Simulation summary

NiPtSi2Ti2 [P21/m] by DFT-PBEsol → cell volume V (Z = 2) 163.9 Å³
1T-MnSe2 [P-3m1] by r2SCAN+rVV10 → cell volume V 62.46 Å³, number of atoms in the cell 3
InS2Te [R-3m] by DFT-r2SCAN → volume of the conventional unit cell (hexagonal axes, Z = 3) 306.8 Å³
marcasite N2Os by DFT-HSE06 → cell volume (Z = 2) 53.33 Å³, volume per atom 8.888 Å³
Fe3Ni [Pm-3n] by DFT-r2SCAN → unit-cell volume (Z = 2) 93.20 Å³
CaMg [R-3m] by DFT-PBE → cell volume V (hexagonal axes, Z = 3) 197.4 Å³
As2B7InP6 [P3m1] by rev-vdW-DF2 → volume of the unit cell 221.1 Å³, number of formula units Z 1
MoSi8TiW2 [Cmmm] by PET-OMat-S (machine-learned potential) → unit cell volume (24 atoms) 330.1 Å³